YPtCuGe2 (I-4m2); DFT (r2SCAN); width of hyperbolic range: 0.00 eV; mean interband ε2 from 800 to 2500 nm: 23
Ca2ZrS4 (Pbam), at 300 K; DFT (r2SCAN); lattice thermal conductivity (a): 2.0 W/(m K); lattice thermal conductivity (b): 1.7 W/(m K); lattice thermal conductivity (c): 4.0 W/(m K)
NiAsO3 (P1); Slack's formula on r2SCAN's elastic constants; lattice thermal conductivity at 300 K by Slack's formula: 5.43 W/(m K)
HfAlC2 (P4/mmm); DFT (r2SCAN) (remark: without LO-TO splitting); highest zone-center phonon frequency: 664 cm⁻¹